intermetallic SrCaAl4 (Imm2, No. 44) by r2SCAN meta-GGA → bulk modulus B 51 GPa
orthorhombic TiSi(001) on an orthorhombic BaZnOS(010) substrate by r2SCAN+rVV10 → shortest interatomic distance across the interface 2.40 Å, interface dipole Δ 0.41 eV
Pb5Cu2(CO3)(SO4)3(OH)6 (Pmn21, No. 31) by r2SCAN+U+rVV10 → maximum local spin magnetic moment μ_spin within a sphere 0.73 μB, avg. spin splitting (VBM − 1 eV to VBM) 0.003 eV, avg. spin splitting (CBM to CBM + 1 eV) 0.001 eV, energy difference E_non-AM − EAM between the most stable non-altermagnetic and altermagnetic orders 0.0 meV per magnetic atom
magnesium zirconium oxide (Mg6ZrO8) (Fm-3m, No. 225), O_i defect by HSE06 hybrid DFT (remark: further charges may be stable; The perfect crystal gains by a distortion that a defect or a carrier set off in another calculation, so it is probably unstable at 0 K, and these numbers are for the undistorted form) → (0/-) level relative to the valence band maximum 2.29 eV, (0/-) level's depth below the conduction band minimum 3.92 eV, (-/2-) level relative to the valence band maximum 3.64 eV, (-/2-) level's depth below the conduction band minimum 2.57 eV
NiAs-type MgTe (P63/mmc, No. 194), I_Te defect by the study of a defect (r2SCAN+rVV10, against HSE06's band edges) → defect formation energy E_f (EF at midgap, most favorable chemical potentials) -0.34 eV
La8AsSe4S3 (R-3m, No. 166) by r2SCAN+rVV10 → main component Vzz of the EFG tensor at As 0.33 ×10²¹ V/m², quadrupole asymmetry parameter for arsenic 0.00, size of the As NMR quadrupolar coupling CQ 2.45 MHz, highest-frequency As NQR line 1.23 MHz, main component Vzz of the EFG tensor at S -0.35 ×10²¹ V/m², quadrupole asymmetry parameter for sulfur 0.82
Bi2MgS4 (C2/m) by r2SCAN meta-GGA → single-crystal elastic constant C11 67.8 GPa, single-crystal elastic constant C12 24.4 GPa, single-crystal elastic constant C13 17.8 GPa, single-crystal elastic constant C22 98.3 GPa, single-crystal elastic constant C23 16.1 GPa, single-crystal elastic constant C33 37.2 GPa
intermetallic Sc4AgIn2Ga (R-3m, No. 166) by r2SCAN meta-GGA → mean atomic volume 21 Å³/atom
chalcopyrite BeGeP2, electrons as charge carriers by r2SCAN with spin–orbit coupling (remark: The undoped crystal's own electrons and holes change the coefficient by 10 μV/K or more up to 10¹⁸ per cm³ at 900 K, and the second set's often at heavier doping and lower temperature too. Those values hang on the gap, and on giving electrons and holes the same relaxation time. r2SCAN usually makes a gap too narrow. HSE06 gives these bands a gap of 1.58 eV) → maximum S²σ/τ at room temperature 6.4 ×10¹⁰ W/(m K² s), maximum S²σ/τ at 600 K 26 ×10¹⁰ W/(m K² s), maximum S²σ/τ at 900 K 58 ×10¹⁰ W/(m K² s)
NiAs-type CrSe by r2SCAN meta-GGA → reflectivity (450 nm) 17 %, reflectivity (550 nm) 17 %, reflectivity (633 nm) 31 %, reflectivity (650 nm) 36 %
ZnIn4P4S (R3m, No. 160) by HSE06 hybrid DFT → minimum vertical separation between the two lowest conduction bands near the CBM (HSE06, up to 5 eV) 0.64 eV
intermetallic YCoGa3 (Pnma, No. 62) by r2SCAN meta-GGA → distance between the nearest cobalt and gallium atoms 2.34 Å, distance between the nearest yttrium and gallium atoms 2.95 Å